Calculated properties

quartz-type AlAsO4, cell parameters taken from GaAsO4
functional: HSE06@PBE
calculated E_g (direct): 5.944 eV